DFT results

At the r2SCAN+rVV10 level, WTe$_{2}$ [R3m] (at 300 kelvin) shows a lattice contribution to the thermal conductivity along a within one grain of size 100 nm of 12 W m-1 K-1, a lattice contribution to the thermal conductivity along b within one grain of size 100 nm of 12 W m-1 K-1 and a single-grain lattice thermal conductivity κ$_{l}$ (c axis, 100 nm grain) of 0.65 W m-1 K-1.